First-principles data

At the harmonic phonons (r²SCAN+U, with PBEsol+U's Born charges) level, Li3MoO4 (Pc) shows a ratio of upper to lower edge of the lowest phonon band gap (r2SCAN+U, 1 if no gap) of 1.08, a zero-point energy (r2SCAN+U) of 69.8 meV/atom, a vibrational entropy at 298 K (r2SCAN+U) of 133.6 J/(mol K) and a harmonic isochoric heat capacity at 298 K from r2SCAN with a Hubbard U correction of 150.4 J/(mol K).
At the harmonic phonons (r²SCAN+U, with PBEsol+U's Born charges) level, F7Fe4HO (P1) shows a ratio of upper to lower edge of the lowest phonon band gap (r2SCAN+U, 1 if no gap) of 1.02, a zero-point energy (r2SCAN+U) of 70.6 meV/atom, a vibrational entropy at 298 K (r2SCAN+U) of 286 J/(mol K) and a harmonic isochoric heat capacity at 298 K from r2SCAN with a Hubbard U correction of 263 J/(mol K).
According to r²SCAN+U, harmonic, PbV2O7 (R-3) has a ratio of upper to lower edge of the lowest phonon band gap (r2SCAN+U, 1 if no gap) of 1.04, a zero-point energy (r2SCAN+U) of 71.8 meV/atom and a vibrational entropy at 298 K (r2SCAN+U) of 217 J/(mol K).
According to harmonic phonons (r²SCAN+U, with PBE+U's Born charges), Sr2CoO3Cl (I4mm) has a ratio of upper to lower edge of the lowest phonon band gap (r2SCAN+U, 1 if no gap) of 1.1, a zero-point energy (r2SCAN+U) of 47.5 meV/atom, a vibrational entropy at 298 K (r2SCAN+U) of 186.2 J/(mol K) and a harmonic isochoric heat capacity at 298 K from r2SCAN with a Hubbard U correction of 149.8 J/(mol K).
According to r²SCAN+U, harmonic, A-site-ordered perovskite CaCu3Mn4O12 has a ratio of upper to lower edge of the lowest phonon band gap (r2SCAN+U, 1 if no gap) of 1.02, a zero-point energy (r2SCAN+U) of 71.4 meV/atom and a vibrational entropy at 298 K (r2SCAN+U) of 322 J/(mol K).
According to harmonic phonons (r²SCAN+U, with PBEsol+U's Born charges), Cr2F15Li9 (Cm) has a ratio of upper to lower edge of the lowest phonon band gap (r2SCAN+U, 1 if no gap) of 1, a zero-point energy (r2SCAN+U) of 61.6 meV/atom, a vibrational entropy at 298 K (r2SCAN+U) of 484 J/(mol K) and a harmonic isochoric heat capacity at 298 K from r2SCAN with a Hubbard U correction of 517 J/(mol K).
According to r²SCAN+U+rVV10, harmonic, CoH3O3 (R3c) has a ratio of upper to lower edge of the lowest phonon band gap (r2SCAN+U, 1 if no gap) of 1.09, a zero-point energy (r2SCAN+U) of 187.0 meV/atom and a vibrational entropy at 298 K (r2SCAN+U) of 63.7 J/(mol K).
At the harmonic phonons (r²SCAN+U, with PBEsol+U's Born charges) level, Li2Ni2O5Ti (C2/m) shows a ratio of upper to lower edge of the lowest phonon band gap (r2SCAN+U, 1 if no gap) of 1, a zero-point energy (r2SCAN+U) of 67.9 meV/atom, a vibrational entropy at 298 K (r2SCAN+U) of 163 J/(mol K) and a harmonic isochoric heat capacity at 298 K from r2SCAN with a Hubbard U correction of 191 J/(mol K).
At the harmonic phonons (r²SCAN+U, with PBEsol+U's Born charges) level, FeHF4 (Imma) shows a ratio of upper to lower edge of the lowest phonon band gap (r2SCAN+U, 1 if no gap) of 5.38, a zero-point energy (r2SCAN+U) of 90.5 meV/atom, a vibrational entropy at 298 K (r2SCAN+U) of 127.2 J/(mol K) and a harmonic isochoric heat capacity at 298 K from r2SCAN with a Hubbard U correction of 117.6 J/(mol K).
At the r²SCAN+U, harmonic level, CrLi2O3 (Immm) shows a ratio of upper to lower edge of the lowest phonon band gap (r2SCAN+U, 1 if no gap) of 1, a zero-point energy (r2SCAN+U) of 73.7 meV/atom and a vibrational entropy at 298 K (r2SCAN+U) of 87.0 J/(mol K).
At the harmonic phonons (r²SCAN+U, with PBEsol+U's Born charges) level, FeLiNi2O4 (I4/mmm) shows a ratio of upper to lower edge of the lowest phonon band gap (r2SCAN+U, 1 if no gap) of 1, a zero-point energy (r2SCAN+U) of 63.9 meV/atom, a vibrational entropy at 298 K (r2SCAN+U) of 139.2 J/(mol K) and a harmonic isochoric heat capacity at 298 K from r2SCAN with a Hubbard U correction of 156.8 J/(mol K).
At the harmonic phonons (r²SCAN+U, with PBEsol+U's Born charges) level, Li4Ni3Ti2O9 (C2/m) shows a ratio of upper to lower edge of the lowest phonon band gap (r2SCAN+U, 1 if no gap) of 1, a zero-point energy (r2SCAN+U) of 68.8 meV/atom, a vibrational entropy at 298 K (r2SCAN+U) of 290 J/(mol K) and a harmonic isochoric heat capacity at 298 K from r2SCAN with a Hubbard U correction of 342 J/(mol K).